{"formula": "alpha-Mg₂V₂O₇", "sg": "P2₁/c", "case": "Vac_O defect, 4e site, x = 0.25, y = 0.14, z = 0.68, in the growth limit that most favours the defect", "xc": "r²SCAN with HSE06 band edges", "remark": "further charges may be stable", "formation energy at the VBM for charge state +2 [eV]": -3.23, "formation energy at the VBM for charge state +1 [eV]": -0.74, "formation energy at the VBM for charge state 0 [eV]": 2.84}
{"formula": "Au2AgIn", "sg": "I-4m2", "xc": "DFT-PBEsol", "formation energy per atom [eV per atom]": -0.1}
{"formula": "C₅H₆ClN₃", "sg": "P2₁/c", "xc": "r²SCAN + spin-orbit coupling", "valence-band spin splitting [meV]": 0.00, "valence-band spin-splitting coefficient α [eV Å]": 0.00, "spin-orbit-induced spin splitting in the conduction band [meV]": 0.00, "conduction band spin splitting parameter α_c [eV Å]": 0.00}
{"formula": "YPdAg", "sg": "I4mm", "xc": "DFT-r2SCAN", "hyperbolic spectral bandwidth Δ(ħω) [eV]": 0.00, "avg. Im ε_inter for λ from 800 to 2500 nm": 27}